r²SCAN gives Cu3Ge in Pm-3m (+2.25% shear strain between [001] and [110]) a density of electronic states g(E) within roughly 0.2 eV on either side of the Fermi level of 0.296 states/eV per atom, an average Fermi velocity of 10.32 10⁵ m/s, an E_strain of 1.376 meV/atom and a τ of 1.563 GPa. mBEEF predicts that intermetallic MgScCu in Cmcm, #63 (on the lattice of MgScPt) has a density of electronic states g(E) within roughly 0.2 eV on either side of the Fermi level of 0.678 states/eV per atom. LDA gives W₂V₂CN₃ in Cmmm, #65 a density of electronic states g(E) within roughly 0.2 eV on either side of the Fermi level of 0.690 states/eV per atom. r²SCAN predicts that Si5Ge3Sn2 in R3m has a density of electronic states g(E) within roughly 0.2 eV on either side of the Fermi level of 0.039 states/eV per atom. r²SCAN predicts that the (110) surface plane of TaO (tantalum monoxide) in Pm3̄m, #221 (12.8 Å film) has a density of electronic states g(E) within roughly 0.2 eV on either side of the Fermi level of 0.440 states/eV per atom. SCAN gives TaN (tantalum nitride) in P6̄2m, #189 (+1.2% shear strain between [1-100] and [11-20]) a density of electronic states g(E) within roughly 0.2 eV on either side of the Fermi level of 0.091 states/eV per atom. PBEsol gives CoMnS₃ (cobalt manganese sulfide) in P2₁/m, #11 a density of electronic states g(E) within roughly 0.2 eV on either side of the Fermi level of 0.453 states/eV per atom, a spin polarization near EF of -21.00 % and a largest local magnetic moment (spin contribution) of 2.182 Bohr magnetons. HSE06 predicts that Au₂In₂PbSb (gold indium lead antimonide) in R3m, #160 has a density of electronic states g(E) within roughly 0.2 eV on either side of the Fermi level of 0.302 states/eV per atom. r²SCAN gives Lu2PtAg in P4/mmm a density of electronic states g(E) within roughly 0.2 eV on either side of the Fermi level of 0.528 states/eV per atom, an average Fermi velocity of 6.934 10⁵ m/s, an isotropically averaged Drude plasma energy of 6.248 eV, an intraband plasma frequency ωp (E ∥ ab) of 6.269 eV, an intraband plasma energy for polarisation parallel to the c axis of 6.206 eV and an orientationally averaged ρλ figure of merit of 9.301 10⁻¹⁶ Ω m². PBEsol gives TiPSe in Immm, #71 a density of electronic states g(E) within roughly 0.2 eV on either side of the Fermi level of 0.145 states/eV per atom. In experiments on Cu (A1 (fcc), Fm-3m), the Poisson's ratio is 0.343. In experiments on Cu (Fm-3m), the shear modulus is 48.3 GPa (293 K, 99.9% purity) and the Young's modulus is 130 GPa (soft). PBEsol predicts that Cu (copper) in R3̄m, #166 has a density of electronic states g(E) within roughly 0.2 eV on either side of the Fermi level of 0.300 states/eV per atom, an average Fermi velocity of 10.23 10⁵ m/s, a G_VRH of 58.39 GPa, a Young's modulus (Voigt–Reuss–Hill average) of 156.8 GPa, an energy relative to the face-centred cubic (fcc) structure of 5.68 meV/atom and a Poisson's ratio from the Hill-averaged bulk and shear moduli of 0.343. r²SCAN gives the (110) surface of MnRhSb in F-43m (10.6 Å film) a density of electronic states g(E) within roughly 0.2 eV on either side of the Fermi level of 0.549 states/eV per atom, a spin polarization near EF of 3.38 % and a largest local magnetic moment (spin contribution) of 4.251 Bohr magnetons. AM05 gives Sc₄Sb₃Se in Cmmm, #65 a density of electronic states g(E) within roughly 0.2 eV on either side of the Fermi level of 0.329 states/eV per atom. PBEsol gives intermetallic MgGa₃ in P4/mmm, #123 a density of electronic states g(E) within roughly 0.2 eV on either side of the Fermi level of 0.348 states/eV per atom, an average Fermi velocity of 12.70 10⁵ m/s, a G_VRH of 15.18 GPa, a Young's modulus (Voigt–Reuss–Hill average) of 41.90 GPa, an elastic constant C11 of 76.12 GPa and an elastic constant C12 of 48.47 GPa. r²SCAN+D3(BJ) gives orthorhombic SrCuO₂ (+3.6% shear strain between [010] and [001]) a density of electronic states g(E) within roughly 0.2 eV on either side of the Fermi level of 0.167 states/eV per atom, an E_strain of 4.546 meV/atom and a τ of 2.880 GPa. LDA predicts that alpha-tin monoxide in P4/nmm, #129 (-2.4% uniaxial strain along [110]) has a density of electronic states g(E) within roughly 0.2 eV on either side of the Fermi level of 0.053 states/eV per atom, an E_strain of 6.117 meV/atom and a uniaxial stress (+ tensile, − compressive) of -4.813 GPa.